Computed values

Calculations on Zr3O3N2 (Cm) with HSE06 yield a computed band-gap energy of 3.88 eV.

With r2SCAN, we obtain for B-type Tb2O3 a total (electronic + ionic) dielectric constant of 22.0. When Tb2O3 (cubic, Ia-3) is measured, the static permittivity is 13.3 (bulk value).

Calculations on a (1 0 0) slab of orthorhombic CaZrO3 with r²SCAN+U yield a surface formation energy of 1.31 J m-2.

With r2SCAN, we obtain for Cr2RuRh (Cm) a density of states at the Fermi level of 0.72 per eV per atom.

Calculations on a Mg dopant on a Cu site in Cu2ZrTe3 (C2/m) (Wyckoff site 4i, x = 0.05, y = 0, z = 0.15) with r²SCAN+rVV10 with HSE06 band edges yield a (0/+) defect level above the top of the valence band of 0.24 eV and a (0/+) defect level below the bottom of the conduction band of 0.06 eV.

With r²SCAN + spin-orbit coupling, we obtain for n-type carriers in Ga2GeTe (I-42d) (remark: The undoped crystal's own electrons and holes change the coefficient by 10 μV/K or more up to 10¹⁸ per cm³ at 900 K, and the second set's often at heavier doping and lower temperature too. Those values hang on the gap, and on giving electrons and holes the same relaxation time. r2SCAN usually makes a gap too narrow. HSE06 gives these bands a gap of 1.00 eV) a peak thermoelectric power factor per relaxation time at 300 K of 15 ×10¹⁰ W/(m K² s), a peak thermoelectric power factor per relaxation time at 600 K of 53 ×10¹⁰ W/(m K² s) and a peak thermoelectric power factor per relaxation time at 900 K of 100 ×10¹⁰ W/(m K² s).

Calculations on C12H22Si2 (P21/c) with r²SCAN+rVV10 shifted to the HSE06 gap yield a photon energy hν at the 1 per micron onset of direct absorption of 5.40 eV, a computed absorption onset energy minus bandgap of 0.07 eV, a photon energy hν at the 10 per micron onset of direct absorption of 5.41 eV, a direct-transition absorption coefficient α(589 nm) of 0.00 per μm and a η_max of an ideal 0.5 μm thick solar cell (direct transitions only) of 0.0 %.

With r²SCAN+rVV10, we obtain for amorphous 75.8SiO₂-24.2Al₂O₃ (mol%) (remark: a learned potential made the glass) a material density of 2.390 g/cc, a Young's modulus (Y) of 77.888 GPa, an average cation CN of 4.065, an avg. bond length of 1.681 Å and an energy of formation of -3.000 eV/atom.

Calculations on amorphous BCN:H (20 at.% B, 12 at.% C, 18 at.% N and 50 at.% H, density 2.376 g/cm³) with r²SCAN+rVV10 (remark: a learned potential made the glass; the glass is under strong stress) yield a site-averaged B Born charge of 1.55 e, a site-averaged C Born charge of -0.48 e, a site-averaged H Born charge of 0.11 e and a site-averaged N Born charge of -1.70 e.

Calculations on a dilute solid solution of silver in Ta3B2 (P4/mbm) with r2SCAN (remark: it replaces Ta) yield an E_sol at the solubility limit of 2.31 eV and a ΔV of -0.7 Å³ per solute atom.

Calculations on R-3m PtTe(0001) on I4/mmm SrO2(001) with r²SCAN+rVV10 with HSE06 band edges (remark: this method failed a lab check: a barrier's change between two metals on one substrate) yield an electron injection barrier of 3.85 eV and a hole injection barrier of 0.86 eV.

Calculations on hexagonal Cr2AlC (0001) on monoclinic LuTaO4 (010) with r²SCAN+rVV10 with HSE06 band edges (remark: this method failed a lab check: a barrier's change between two metals on one substrate) yield an electron injection barrier of 1.25 eV and a hole injection barrier of 4.46 eV.